* Zn8S5Te3 (space group Cm), neutral S vacancy (site 4 of 5), 32-atom cell: hybrid DFT (HSE06) calculated widest gap near the Fermi level 1.765 eV, calculated gap between filled and empty levels 1.765 eV
* crystalline MoZn on an a-HfO2 substrate, with 4.5 O/nm² at the interface: DFT (r2SCAN) (remark: a learned potential made the glass; this method failed its lab check) effective work function 4.824 eV
* amorphous Si73B27 oxynitride with 73% N: r²SCAN+rVV10 (remark: a learned potential made the glass) longitudinal speed of sound 9.15 km/s, transverse speed of sound 5.29 km/s
* monoclinic NaSr2AcTe4 (space group P2/m): r²SCAN+rVV10 mean Bader charge (Na) 0.86 e, mean Bader charge (Sr) 1.48 e, mean Bader charge (Ac) 1.92 e, mean Bader charge (Te) -1.44 e
* trigonal La3PTe2 (space group P-3m1): r²SCAN+rVV10 field gradient Vzz (P) 0.34 ×10²¹ V/m², field gradient's asymmetry (P) 0.00, field gradient Vzz (Te) 1.33 ×10²¹ V/m², field gradient's asymmetry (Te) 0.00
* monoclinic Sr2IF3 (space group C2/m): DFT (r2SCAN) distance to the next valence band 0.05 eV
* orthorhombic InAl2NP2 (space group Imm2), (100) surface plane, 9.4 Å film: HSE12s calculated smallest direct gap 2.118 eV
* orthorhombic LuSBr (space group Pmmn): r²SCAN+rVV10 shifted to the HSE06 gap refractive index at long wavelengths 2.14, electronic permittivity 4.58, refractive index at 589 nm 2.22, birefringence at long wavelengths 0.113, birefringence at 589 nm 0.146, Abbe number 20
* tetragonal Ba2Mg4Ge3Bi (space group P-4m2): DFT (r2SCAN) reflectance (450 nm) 52 %, reflectance (550 nm) 45 %, reflectance (633 nm) 42 %, reflectance (650 nm) 41 %
* SrCa2Ga2Al2 (space group R-3m): DFT (r2SCAN) unscreened plasma energy of free electrons 3.14 eV, least unscreened plasma energy over polarisations 2.55 eV, lowest plasmon 11.86 eV, sunlight absorbed by an opaque piece 49 %, daylight through a 10 nm film 16 %, width of hyperbolic range 0.00 eV
* amorphous niobium germanium gallium oxide (Ge/(Nb+Ge+Ga) = 0.25, Ga/(Nb+Ge+Ga) = 0.14): r²SCAN+rVV10 (remark: a learned potential made the glass) density 4.151 g/cm³, Young's modulus 65.096 GPa, mean coordination of the cations 5.065, mean bond length 1.902 Å, formation energy -2.474 eV/atom
* AgAuBr2 (space group C2/m): hybrid DFT (HSE06) calculated band gap 2.8 eV